Within DFT (PBE), orthorhombic Al$_9$Ni$_3$Sr$_2$ (space group Cmcm) is found to have a unit cell volume (56 atoms) of 953.1 Å³ and a volume per atom of 17.02 Å³.

monoclinic C$_{12}$H$_{15}$NO$_8$S (space group P2$_1$) was studied in r2SCAN+rVV10, where its volume of the conventional unit cell (74 atoms) equals 684.5 Å³ and its volume per atom equals 9.250 Å³.

Within r2SCAN+rVV10, CsGaSb2 (space group Cmme) is found to have a unit-cell volume of 585.3 Å³, a number of formula units Z of 4 and a volume per atom of 36.58 Å³.

Cu2ZnSnS2Te2 (space group Fmm2) was studied in hybrid DFT (HSE06), where its conventional cell volume equals 778.9 Å³, its number of atoms in the cell equals 32 and its volume per atom equals 24.34 Å³.

Within PET-MAD-S 1.6 (machine-learned potential), orthorhombic VMo$_2$TaSi$_4$ (space group Pmm2) (remark: doubtful: it relaxed to a cell whose proportions differ from the given one's by over 8%) is found to have a unit-cell volume (8 atoms) of 115.2 Å³ and a volume per atom of 14.39 Å³.

Rb4CaCdSn2 (space group C2/m) was studied in PET-OMAD-S (machine-learned potential), where its unit cell volume (Z = 2) equals 694.8 Å³ and its volume per atom equals 43.42 Å³.

orthorhombic AlCu$_5$Ni$_6$ (space group Immm) was studied in EAM (force field), where its unit-cell volume equals 278.4 Å³ and its number of atoms in the cell equals 24.

Within hybrid DFT (HSE06), A-La$_2$O$_3$ is found to have a volume of the unit cell of 81.70 Å³ and a number of atoms in the cell of 5.

trigonal Ti$_2$HfN$_3$ (space group P$\bar{3}$m1) was studied in DFT (PBEsol), where its unit-cell volume (12 atoms) equals 120.2 Å³ and its volume per atom equals 10.02 Å³.

tetragonal Pt$_5$Cr (space group P4/mmm) was studied in hybrid DFT (HSE06), where its volume of the unit cell equals 90.18 Å³ and its number of formula units Z equals 1.

α-cristobalite GeO$_2$ was studied in DFT (PBEsol), where its unit-cell volume (Z = 4) equals 178.2 Å³.

Within DFT (PBEsol), monoclinic TiHfZn$_2$N$_4$ (space group Pc) is found to have a volume of the conventional unit cell of 179.2 Å³ and a number of formula units Z of 2.

Within DFT (r2SCAN), triclinic SnCSi$_{22}$ (space group P1) is found to have a cell volume of 469.1 Å³ and a number of atoms in the cell of 24.

orthorhombic Hg$_2$CdSe$_3$ (space group C222) was studied in DFT (PBEsol), where its unit cell volume equals 702.4 Å³ and its number of atoms in the cell equals 24.

Within DFT (r2SCAN), monoclinic MnSbS$_2$Cl (space group C2/m) is found to have a unit-cell volume (Z = 4) of 451.0 Å³ and a volume per atom of 22.55 Å³.

FeZn2Al3Ga3 (space group P-62m) was studied in MACE-MPA-0 (machine-learned potential), where its unit cell volume (9 atoms) equals 136.2 Å³ and its volume per atom equals 15.13 Å³.

Within SevenNet-0 (machine-learned potential), tetragonal Co$_2$EuGe$_2$ (space group I4/mmm) is found to have a volume of the conventional unit cell (10 atoms) of 168.6 Å³.

tetragonal InCsO$_2$ (space group I$\bar{4}$2d) was studied in r2SCAN+rVV10, where its cell volume equals 328.3 Å³ and its number of formula units Z equals 4.

Within hybrid DFT (HSE06), triclinic Zr$_4$YO$_9$ (space group P1) is found to have a unit cell volume of 169.3 Å³ and a number of atoms in the cell of 14.

Ag2PtZn (space group P4/mmm) was studied in DFT (PBEsol), where its volume of the unit cell equals 62.03 Å³ and its number of formula units Z equals 1.

ZrTaGe2Si2 (space group C2) was studied in vdW-DF-cx, where its volume of the unit cell equals 194.8 Å³ and its number of formula units Z equals 2.

Within r2SCAN+U, monoclinic CaNiSe$_2$O$_6$ (space group P2$_1$/c) is found to have a conventional cell volume of 252.0 Å³ and a number of formula units Z of 2.

NdCoGa4 (space group Cmcm) was studied in DFT (PBE), where its conventional cell volume equals 431.5 Å³, its number of atoms in the cell equals 24 and its volume per atom equals 17.98 Å³.

tetragonal TiFeSbO$_6$ (space group P4$_2$nm) was studied in PBE+U, where its cell volume (18 atoms) equals 202.3 Å³.